Simulation summary

With DFT (r2SCAN), we obtain for a-W$_{37}$Al$_{24}$Hf$_{18}$B$_{21}$ (remark: a learned potential made the glass) a density of 12.095 g/cm³, a mean coordination of 11.673, a mean bond length of 2.747 Å and a formation energy of -0.040 eV/atom.